DFT results

CdSiAsP [Cc], Si vacancy / r2SCAN with HSE06 band edges / transition level ε(2+/+) measured from the VBM 0.50 eV / transition level ε(2+/+) measured down from the CBM 1.32 eV / transition level ε(+/0) measured from the VBM 0.60 eV / transition level ε(+/0) measured down from the CBM 1.22 eV / transition level ε(0/2-) measured from the VBM 1.25 eV / transition level ε(0/2-) measured down from the CBM 0.57 eV